DFT results

Within r²SCAN, Rh2PbBi (P-6m2) is found to have a unit cell volume (Z = 1) of 83.16 Å³.
Within GGA-PBEsol, L12 VCo₃ is found to have a unit cell volume of 41.54 Å³ and a number of formula units Z of 1.
MgAl2O4 (Cmcm) was studied in rigid-ion Morse (force field), where its volume of the conventional unit cell equals 238.2 Å³ and its number of atoms in the cell equals 28.
orthorhombic ScGaTe₂Se (Pnma) was studied in r2SCAN+rVV10, where its unit cell volume equals 573.4 Å³ and its number of atoms in the cell equals 20.
fluorite ThO₂ was studied in RPBE, where its unit-cell volume (12 atoms) equals 180.4 Å³.
cubic zirconium tantalum nitride Zr₃Ta₃N (Fd3̄m) was studied in r²SCAN, where its conventional cell volume equals 2012 Å³ and its number of atoms in the cell equals 112.
Within HSE, tetragonal calcium cadmium zinc oxide Ca₁₄CdZnO₁₆ (P4mm) is found to have a volume of the conventional unit cell of 432.6 Å³ and a number of formula units Z of 1.
monoclinic EuBO₃ (P2₁) was studied in r²SCAN, where its unit cell volume equals 110.9 Å³, its number of formula units Z equals 2 and its volume per atom equals 11.09 Å³.